DFT results

1. SnNa4Sb3 (Pmm2): r²SCAN+rVV10 spectral width of the transparent region above the lowest plasmon frequency 1.85 eV, spectral bandwidth of optical hyperbolicity 1.09 eV, metric chroma (C*) 2, CIELAB lightness 79, a* -2, b* color value (+ yellow, − blue) 0.00
2. Cu2Li2NaS3 (P-3m1): DFT (r2SCAN) spectral width of the transparent region above the lowest plasmon frequency 1.87 eV, spectral bandwidth of optical hyperbolicity 1.53 eV, metric chroma (C*) 18, CIELAB lightness 32, a* 16, b* color value (+ yellow, − blue) -7
3. K4HCl2 (R-3m): DFT (r2SCAN) spectral width of the transparent region above the lowest plasmon frequency 3.35 eV, spectral bandwidth of optical hyperbolicity 1.17 eV, metric chroma (C*) 26, CIELAB lightness 45, a* -26, b* color value (+ yellow, − blue) -1
4. Hf4N5 (I4/m): DFT (r2SCAN) spectral width of the transparent region above the lowest plasmon frequency 0.76 eV, spectral bandwidth of optical hyperbolicity 0.00 eV, metric chroma (C*) 18, CIELAB lightness 51, a* -2, b* color value (+ yellow, − blue) -18